Simulation summary

CoC6N6H3 (P-31m, #162) / HSE06+BSE / index of refraction n at a wavelength of 589 nm accounting for electron-hole attraction 1.738